Computed values

DFT (r2SCAN) predicts that 119Sn Mössbauer spectroscopy of CaAu₂SnGe (#129) has a tin isomer shift referenced to SnO₂ or CaSnO₃ of 2.19 mm/s, a nuclear quadrupole splitting of Sn of 0.65 mm/s, an electric field gradient (EFG) V_zz at tin nuclei of -7.86 ×10²¹ V/m² and an electric field gradient asymmetry η at the tin nucleus of 0.00.